DFT results

- triclinic Nb$_2$O$_{11}$Sr$_6$ (P1, #1): r2SCAN meta-GGA P$_s$ 9.4 μC/cm2, switching energy barrier ΔE (upper limit) 35.9 meV per atom, upper bound on the polar well depth -2.3 meV per atom, upper bound on the theoretical polarization switching field 153 MV/cm, energy of the nonpolar reference structure relative to the polar phase -2.3 meV per atom
- KZnB3H12 (R3, no. 146): r2SCAN meta-GGA P$_s$ 0.0 μC/cm2, switching energy barrier ΔE (upper limit) 0.2 meV per atom, upper bound on the polar well depth 0.2 meV per atom, energy of the nonpolar reference structure relative to the polar phase 0.2 meV per atom
- orthorhombic GaInO$_5$Sr$_2$ (Cmc2$_1$, #36): r2SCAN meta-GGA P$_s$ 42.6 μC/cm2, switching energy barrier ΔE (upper limit) 99.0 meV per atom, upper bound on the polar well depth 99.0 meV per atom, upper bound on the theoretical polarization switching field 43.8 MV/cm, energy of the nonpolar reference structure relative to the polar phase 99.0 meV per atom
- monoclinic chromium metaphosphate (CrP$_3$O$_9$) (Cc, #9): r²SCAN+U P$_s$ 0.3 μC/cm2, switching energy barrier ΔE (upper limit) 2.1 meV per atom, upper bound on the polar well depth 2.1 meV per atom, energy of the nonpolar reference structure relative to the polar phase 2.1 meV per atom
- HZO (HfZrO$_4$) (P2$_1$, #4): r2SCAN meta-GGA P$_s$ 51.8 μC/cm2, switching energy barrier ΔE (upper limit) 27.9 meV per atom, upper bound on the polar well depth 18.9 meV per atom, upper bound on the theoretical polarization switching field 24.4 MV/cm, energy of the nonpolar reference structure relative to the polar phase 18.9 meV per atom
- orthorhombic AgF$_{11}$Te$_2$ (Ima2, #46): r2SCAN meta-GGA P$_s$ 21.9 μC/cm2, switching energy barrier ΔE (upper limit) 67.8 meV per atom, upper bound on the polar well depth 67.8 meV per atom, energy of the nonpolar reference structure relative to the polar phase 67.8 meV per atom
- hexagonal indium manganite (P6$_3$cm, #185): r²SCAN+U P$_s$ 3.4 μC/cm2, switching energy barrier ΔE (upper limit) 7.1 meV per atom
- orthorhombic tin monoxide (SnO) (Pmn2$_1$, #31): r²SCAN+rVV10 P$_s$ 106 μC/cm2, switching energy barrier ΔE (upper limit) 86.1 meV per atom, upper bound on the polar well depth 86.1 meV per atom, upper bound on the theoretical polarization switching field 10.7 MV/cm, energy of the nonpolar reference structure relative to the polar phase 86.1 meV per atom